DFT results

Formula & Symmetry & System & Theory & Result \\
\hline
BaAlSiF(100) surface & P4/nmm & film thickness 12.6 Å & r2SCAN & surface energy γ 0.74 J m-2 \\
Ba2NiTeO6 & Fm-3m & - & r2SCAN+U & absolute value of eQV_zz/h at the nickel nucleus 0.472 MHz; position of the highest-frequency peak in the nickel NQR spectrum 0.236 MHz; Vzz(Te) 0.136 ×10²¹ V/m²; EFG asymmetry parameter η at the Te site 0.00; Vzz(O) 13.5 ×10²¹ V/m²; EFG asymmetry parameter η at the O site 0.00 \\
AgTaO3 & P4/mbm & (101) surface, 6.4 Å film & PET-OMAD-S (machine-learned potential) & surface energy γ 0.65 J m-2 \\
CaAl12Si4O27 & P-3 & - & the RPA on formation and cohesion (on r2SCAN's orbitals) & cohesive energy E_coh from ACFDT-RPA 6.14 eV atom⁻¹; ACFDT-RPA formation energy -3.31 eV atom⁻¹ \\